Computed values

r²SCAN+rVV10 predicts that GaAgGeSe4 [I-4] has an isochoric heat capacity (50 K) of 66.5 J/(mol K), an isochoric heat capacity (100 K) of 118.3 J/(mol K), an isochoric heat capacity (200 K) of 155.4 J/(mol K), an isochoric heat capacity (298 K) of 165.2 J/(mol K), an isochoric heat capacity (600 K) of 172.2 J/(mol K) and an isochoric heat capacity (1000 K) of 173.6 J/(mol K). r2SCAN gives Sr2Ta2O7 (strontium pyrotantalate) [C2/m] an isochoric heat capacity (50 K) of 50 J/(mol K), an isochoric heat capacity (100 K) of 111 J/(mol K), an isochoric heat capacity (200 K) of 179 J/(mol K), an isochoric heat capacity (298 K) of 214 J/(mol K), an isochoric heat capacity (600 K) of 254 J/(mol K) and an isochoric heat capacity (1000 K) of 266 J/(mol K). r²SCAN+U gives SrZnNiF6 [P-31c] an isochoric heat capacity (50 K) of 42.3 J/(mol K), an isochoric heat capacity (100 K) of 99.9 J/(mol K), an isochoric heat capacity (200 K) of 169.2 J/(mol K), an isochoric heat capacity (298 K) of 195.3 J/(mol K), an isochoric heat capacity (600 K) of 216.9 J/(mol K) and an isochoric heat capacity (1000 K) of 221.4 J/(mol K). r2SCAN predicts that Ca3Ga2Si3O12 [Ia-3d] has an isochoric heat capacity (50 K) of 24 J/(mol K), an isochoric heat capacity (100 K) of 106 J/(mol K), an isochoric heat capacity (200 K) of 256 J/(mol K), an isochoric heat capacity (298 K) of 342 J/(mol K), an isochoric heat capacity (600 K) of 444 J/(mol K) and an isochoric heat capacity (1000 K) of 478 J/(mol K).